MACE-MPA-0 (machine-learned potential) run on Bi2O2S [I4/mmm] finished: unit-cell volume = 178.9 Å³, number of atoms in the cell = 10, volume per atom = 17.89 Å³
GGA-PBE run on ScAlGaN3 [P3m1] finished: unit-cell volume = 59.99 Å³, number of formula units Z = 1
r²SCAN run on Ti3C2Ta [P63/mmc] finished: unit-cell volume (12 atoms) = 156.0 Å³, volume per atom = 13.00 Å³
rev-vdW-DF2 run on W2O3I2Br2 [P1] finished: unit-cell volume = 444.6 Å³, number of atoms in the cell = 18, volume per atom = 24.70 Å³
r2SCAN+SOC run on UReB3 [P63/mmc] finished: unit-cell volume (Z = 2) = 113.3 Å³
r²SCAN run on CaFeP [P4/nmm] finished: unit-cell volume = 107.0 Å³, number of atoms in the cell = 6
r2SCAN+D4 run on monoclinic NO2 [P21/c] finished: unit-cell volume (Z = 4) = 152.3 Å³, volume per atom = 12.69 Å³
GGA-PBE run on LaRe2SiC [Cmcm] finished: unit-cell volume (Z = 4) = 331.6 Å³
PBE+SOC run on NaCl finished: unit-cell volume (Z = 4) = 186.6 Å³, volume per atom = 23.32 Å³
SevenNet-0 (machine-learned potential) run on Ti2TaPd3Si2Ge [Pm] finished: unit-cell volume = 137.8 Å³, number of atoms in the cell = 9
GGA-PBEsol run on CsRbNa2Zr2O6 [Amm2] finished: unit-cell volume (24 atoms) = 408.7 Å³
OFR2 run on Ru2CuZn [P4mm] finished: unit-cell volume = 51.76 Å³, number of formula units Z = 1
r²SCAN run on Gd2InGe2 [P4/mbm] finished: unit-cell volume = 233.2 Å³, number of formula units Z = 2
EAM (force field) run on Ta2Al3 [Fdd2] finished: unit-cell volume (40 atoms) = 682.0 Å³
r2SCAN+rVV10 run on K2Ta3Cl9 [C2/m] finished: unit-cell volume = 1383 Å³, number of formula units Z = 4, volume per atom = 24.70 Å³
GGA-PBEsol run on AuVS2 [R-3m] finished: unit-cell volume (hexagonal axes) = 194.0 Å³, number of atoms in the cell = 12, volume per atom = 16.16 Å³